## Ca8Pd2Ga [No. 8]
r2SCAN results
unit cell volume (22 atoms): 680.2 Å³
volume per atom: 30.92 Å³

## PbSi3C2Ge2 [No. 156]
PBE results
unit cell volume (8 atoms): 132.8 Å³

## Mg2In3GaO8 [R-3m]
r2SCAN results
unit cell volume (hexagonal axes): 513.0 Å³
number of formula units Z: 3
volume per atom: 12.21 Å³

## Mo4S3Se4Te [Cm]
r2SCAN+D3(BJ) results
unit cell volume: 482.2 Å³
number of formula units Z: 2

## SrPdH [No. 123]
r2SCAN results
unit cell volume: 53.13 Å³
number of formula units Z: 1

## Zn2CdBe4STe6 [Cm]
PET-MAD-S 1.6 (machine-learned potential) results
unit cell volume (28 atoms): 683.6 Å³
volume per atom: 24.41 Å³

## ZrSn2Se6 [C2/m]
PBE+D3(BJ) results
unit cell volume: 456.4 Å³
number of formula units Z: 2

## BaO [No. 186]
vdW-DF3-opt1 results
unit cell volume: 192.2 Å³
number of atoms in the cell: 8